Computed values

YAcAs2O8 (I-4, no. 82) by DFT-r2SCAN -> electron effective mass 0.46 mₑ